Compound, Symmetry, Method, Unit cell volume (4 atoms) [Å³]
cobalt(II) telluride, #194, r2SCAN meta-GGA, 74.64